double perovskite Ca2AlNbO6 was studied in DFT-r2SCAN, where its calculated band-gap energy equals 4.01 eV.
RbNiVS3 in #11 was studied in DFT-HSE06, where its calculated band-gap energy equals 0.96 eV.
Within DFT-r2SCAN, Sc4Ru2RhSn in #166 is found to have a calculated band-gap energy of 0.00 eV.
Within DFT-HSE06, Pr5O4(TeO3)2Br3 in C2/m (remark: 4f levels left out) is found to have a calculated band-gap energy of 4.71 eV.
Within DFT-HSE06, the (1 1 0) CoPt2Cu surface in #123 (5.7 Å film) is found to have a calculated band-gap energy of 0.00 eV.
K2PtCl6-type K2SiH6 was studied in DFT-HSE06, where its calculated band-gap energy equals 3.11 eV.
Within evGW0@PBEsol, ordered Ga0.5Al0.5N in #59 (-1% biaxial strain in the (100) plane) is found to have a calculated band-gap energy of 3.81 eV.
Pb2As2O7 in C2/m was studied in DFT-HSE06, where its calculated band-gap energy equals 3.58 eV.
Within DFT-HSE06, Li2Nb4O11 in #161 is found to have a calculated band-gap energy of 4.32 eV.
Within SOGGA11, MoSe2 in P-6m2 (at 2 GPa) is found to have a calculated band-gap energy of 0.91 eV. In experiments on MoSe2 (P63/mmc), the band gap is 1.1 eV (n-type).
Within HSEsol, Co5Ni3Pt2 in Amm2 (+2.25% shear strain between [010] and [001]) is found to have a calculated band-gap energy of 0.00 eV.
Within r2SCAN+D3(BJ), CS2 in #205 (at 1.5 GPa) is found to have a calculated band-gap energy of 3.13 eV.